| crystal | space group | functional | remark | result |
|---|---|---|---|---|
| Zr₅GaSn₃ | P6₃/mcm | r2SCAN | - | net moment per formula unit 0.00 μB |
| YZnB₄ | Cmmm | PBE | - | total magnetic moment per formula unit 0.00 μB |
| Sr₃CaIr₈ | R3m | r2SCAN | - | net moment per formula unit 1.85 μB |
| MnSeF | P3m1 | MS-PBEl | - | net moment per formula unit 4.00 μB |
| Ba₂Cu₂NiO₂Se₂ | I4/mmm | HSE06 | doubtful: the run may have ended in a false, metastable or unconverged electronic or spin state | total magnetic moment 0.18 μB/formula unit |
| NaPdH₂ | P4/mmm | r2SCAN | - | total magnetic moment 0.00 μB per formula unit |
| Fe₄Al | I4/m | r2SCAN | - | magnetic moment 10.17 μB per formula unit |
| TiTaH₄ | Pmmn | r2SCAN | - | net magnetic moment 0.00 μB per formula unit |
| DyOF | R3̄m | OFR2 | other calculations of this phase find no net moment | total magnetic moment per formula unit 5.00 μB |
| petedunnite (CaZnSi₂O₆) | - | r2SCAN+rVV10 | - | net moment per formula unit 0.00 μB |
| RbNi₄S₄ | Cmmm | r2SCAN+rVV10 | the magnetic order is undecided | total magnetic moment per formula unit 0.00 μB |
| calcite-type CrBO₃ | - | r2SCANh | - | net moment per formula unit 0.00 μB |
| Ac₂BiO₂ | Cmce | r2SCAN | - | magnetic moment per formula unit 0.00 μB |
| Bi₂O₃ | Cmc2₁ | PBE | - | total magnetic moment 0.00 μB/formula unit |
| K₂NbRuO₆ | P4/mmm | HSE06 | other calculations of this phase find no net moment | total magnetic moment per formula unit 3.0 μB |
| RbCdBr₃ | Pnma | r2SCAN+rVV10 | - | total spin moment 0.00 μB per formula unit |